DFT (PBEsol) gives PdCoFe2 (Cmmm) a cell volume of 96.74 Å³, a number of atoms in the cell of 8 and a volume per atom of 12.09 Å³. DFT (r2SCAN) predicts that Y2BaSi2O7F2 (P-1) has a cell volume of 374.1 Å³ and a number of formula units Z of 2. DFT (r2SCAN) gives PbNa6O5 (I4mm) a cell volume of 328.3 Å³ and a number of formula units Z of 2. DFT (PBEsol) predicts that BaNi2Ge (P63/mmc) has a cell volume (8 atoms) of 159.6 Å³. hybrid DFT (HSE06) gives SrCuNiP2 (I-4m2) a cell volume of 157.4 Å³ and a number of formula units Z of 2. DFT (r2SCAN) gives RuPt (Pmma) a cell volume (4 atoms) of 57.84 Å³. MACE-MPA-0 (machine-learned potential) predicts that NbHf2ScO8 (Cmm2) has a cell volume (Z = 2) of 300.7 Å³. DFT-LDA predicts that rock-salt SnSe has a cell volume of 204.2 Å³ and a number of atoms in the cell of 8. r2SCAN+rVV10 predicts that Zn3Po2Se (Cc) has a cell volume (24 atoms) of 669.4 Å³. DFT (PBEsol) predicts that SnCaP2O8 (C2/m) has a cell volume (24 atoms) of 303.7 Å³. PET-MAD-S 1.6 (machine-learned potential) predicts that W8TaZr (P-1) has a cell volume (10 atoms) of 166.1 Å³. PET-OMat-S (machine-learned potential) gives PbZn3Se2Te2 (R3m) a cell volume (hexagonal axes) of 716.0 Å³ and a number of formula units Z of 3. GFN1-xTB (tight binding) predicts that Ni3Si (Pm-3m) has a cell volume (4 atoms) of 50.96 Å³. DFT-LDA gives Rn (P6_3/mmc) a cell volume of 108.5 Å³ and a number of atoms in the cell of 2. r2SCAN+U gives Co3NiTlO8 (C2/m) a cell volume (26 atoms) of 302.4 Å³. r2SCAN+rVV10 gives AgHoBaSe3 (Cmcm) a cell volume (24 atoms) of 633.6 Å³. DFT (r2SCAN) gives HfMgSiO5 (C2/c) a cell volume (32 atoms) of 408.3 Å³ and a volume per atom of 12.76 Å³. BEEF-vdW predicts that Mg23Tb6 (Fm-3m) has a cell volume (Z = 4) of 2910 Å³ and a volume per atom of 25.09 Å³. DFT (r2SCAN) predicts that YRu3AlSn (P63/mmc) has a cell volume (12 atoms) of 217.9 Å³. r2SCAN+rVV10 predicts that CuWO6N (P2_1) has a cell volume of 234.7 Å³, a number of atoms in the cell of 18 and a volume per atom of 13.04 Å³. hybrid DFT (HSE06) gives 2H-ScCuO2 (P6_3/mmc) a cell volume (8 atoms) of 102.2 Å³ and a volume per atom of 12.78 Å³. DFT (PBE) gives ordered CoPdSi1.5Ge0.5 (Pm) a cell volume (8 atoms) of 110.1 Å³. DFT (r2SCAN) gives Ga3Ti3HfLu2N3 (Cm) a cell volume of 700.3 Å³, a number of formula units Z of 4 and a volume per atom of 14.59 Å³. DFT (PBEsol) predicts that Zn3ScC2 (P6/mmm) has a cell volume of 71.45 Å³, a number of formula units Z of 1 and a volume per atom of 11.91 Å³.